DFT results

r2SCAN + SOC gives p-type conduction in ordered Cd0.5Zn0.5Te (space group I-42d) a Seebeck coefficient at 600 K (doping 1e+18 per cm³) of 557 μV/K, a Seebeck coefficient at 600 K (doping 1e+19 per cm³) of 360 μV/K, a Seebeck coefficient at 600 K (doping 1e+20 per cm³) of 176 μV/K and a Seebeck coefficient at 600 K (doping 1e+21 per cm³) of 61 μV/K. HSEsol gives CsRb2BiF6 (space group R3) a lowest optical phonon at the zone centre (negative if imaginary) of 62.39 cm⁻¹. r2SCAN gives V4Mo4Cr (space group I4/mmm) a magnetisation of 0.002 T and a spin polarisation at Fermi level of 10 %. LDA predicts that Ti2TaW2N5 (space group P3m1) has a volume of 10 Å³/atom. r2SCAN+rVV10 shifted to the HSE06 gap predicts that Rb3NpPu3S8 (space group R-3m) has a refractive index at 589 nm (across c) of 2.91 and a refractive index at 589 nm (along c) of 2.07. r2SCAN predicts that Sc2Ir3Al9 (space group Cmcm) has a permittivity at 633 nm (ε1) of 11 and a permittivity at 633 nm (ε2) of 20. r2SCAN predicts that the (001) surface of ScB2C2 (space group Pbam) (ending in half a plane of Sc over B2C2) has a work function of 3.0 eV. r2SCAN gives CrZr2S4 (space group C2/m) a formation energy of -1.6 eV/atom. r2SCAN gives LaCuGa (space group Pnma) a resistivity times mean free path along worst axis of 26.8 ×10⁻¹⁶ Ω m². r2SCAN gives K2CuVSe2S2 (space group P-1) (temperature: 300) a lattice thermal conductivity in its best direction at 300 K by the Boltzmann equation in r2SCAN of 1.03 W/(m K), a mean lattice thermal conductivity with one isotope of each element at 300 K by the Boltzmann equation in r2SCAN of 0.60 W/(m K), a share of the heat-carrying phonons' scattering that is by four-phonon collisions at 300 K by the Boltzmann equation in r2SCAN of 15.0 %, a free path beyond which half of the heat is carried at 300 K by the Boltzmann equation in r2SCAN of 10.3 nm, a lattice thermal conductivity along a at 300 K by the Boltzmann equation in r2SCAN of 1.03 W/(m K) and a lattice thermal conductivity along b at 300 K by the Boltzmann equation in r2SCAN of 0.51 W/(m K). r2SCAN shifted to the HSE06 gap predicts that ScAsSe (space group Pnma) has a refractive index at 589 nm (along a) of 5.08, a refractive index at 589 nm (along b) of 4.69 and a refractive index at 589 nm (along c) of 3.99. r2SCAN with HSE06 band edges gives the point defect Te(i) in zincospiroffite (Zn2Te3O8) (in the growth regime where the defect forms most readily) (remark: further charges may be stable) a formation energy with Fermi level at valence band top (charge +4) of -4.33 eV, a formation energy with Fermi level at valence band top (charge +3) of -2.15 eV, a formation energy with Fermi level at valence band top (charge +2) of -1.04 eV, a formation energy with Fermi level at valence band top (charge +1) of 1.24 eV, a formation energy with Fermi level at valence band top (charge 0) of 3.42 eV and a formation energy with Fermi level at valence band top (charge -1) of 6.52 eV. r2SCAN predicts that LaMn5P3 (space group Cmcm) has a field gradient Vzz (La) of -6.87 ×10²¹ V/m², a field gradient's asymmetry (La) of 0.61, a quadrupole coupling size (La) of 34.2 MHz and a highest NQR line (La) of 7.04 MHz. r2SCAN predicts that Zr4AlC2P (space group P-6m2) has an electrons per atom (filled shells, Zr 4d) of 2.9, an electrons per atom (filled shells, Al 3p) of 2.2, a band centre from the Fermi level (filled shells, Al 3p) of -1.74 eV, an electrons per atom (filled shells, C 2p) of 3.3, a band centre from the Fermi level (filled shells, C 2p) of -2.91 eV and an electrons per atom (filled shells, P 3p) of 3.8. r2SCAN gives Ni5GaB (space group P4/mmm) an interband ε2 (3 eV) of 11 and an interband ε2 (5 eV) of 6.8. WC predicts that a free-standing 2D crystal of ordered SnS0.5Se0.5 has an ionization potential of 4.3 eV.